Calculated properties

## Ge7Sn2Si (Imm2)
PET-OMat-S (machine-learned potential) results
VRH shear modulus G: 35.30 GPa
aggregate Young's modulus Y (VRH): 86.33 GPa
maximum zone-centre vibrational frequency of the computational cell: 340.7 cm-1
E_mix (ref. Ge7Si3 and Ge7Sn3, both Cm): 16.16 meV per atom
Hill-averaged Poisson ratio: 0.223
Vickers hardness (empirical model): 5.330 GPa

## HfRuPtSi2 (I-4m2)
GGA-PBEsol results
ρ_calc: 11.58 g cm⁻³
⟨dNN⟩: 2.456 Å
lattice constant a: 3.928 Å
cell parameter along the c axis: 9.864 Å
average of the 4 shortest interatomic distances from the Pt site: 2.374 Å

## ThSbTe (Immm), wavelength: 1064, thickness: 10
GGA-PBE results
b* value: -2
metric chroma (C*): 4
planar-surface αs: 55 %
luminous transmittance in daylight (10 nm film): 26 %
width of the spectral range with hyperbolic behavior: 0.94 eV
ΔR between polarizations at 1064 nm: 49 points

## Sc(SO4)Br (Pnma)
G₀W₀@r2SCAN results
theoretical difference between the direct and fundamental G0W0 band gaps without excitonic effects: 0.00 eV

## Ca2Fe2O5 (I-42m)
r2SCAN+U+rVV10 results
largest site-resolved magnetic moment: 3.72 μB
μ_0M_s: 0.00 T
energy gain of the FM state over the most stable alternative spin configuration: -214 meV per magnetic atom
measured: Ca2Fe2O5 (Pnma): ordered moment 4.5 μB (for Fe, 4.2 K)

## TlSe (111) (Fm-3m)
GGA-PBE results
surface energy γ: 0.18 J/m2

## L21 Ru2TiSi
r²SCAN results
ρ_calc: 8.72 g cm⁻³
E_coh per atom: 6.45 eV/atom

## W, -1% biaxial strain parallel to (001)
DFT-LDA results
basal-plane ρλ: 7.342 10⁻¹⁶ Ω m²
ρ0 × λ (∥ c): 7.532 10⁻¹⁶ Ω m²

## CoVO3 (Pna21)
r²SCAN results
ρ_calc: 5.08 g cm⁻³
decomposition energy ΔEd (compound minus competing phases): 26 meV per atom

## PbBiO2Br (P3m1)
r²SCAN results
formation energy: -1.21 eV/atom

## NaI (Fm-3m), at a pressure of 1.5 GPa
r²SCAN results
mh* (harmonic average over directions): 0.764 m₀

## WMo2Te6 (P-6m2)
HSE06+D3 results
formation energy: -0.20 eV/atom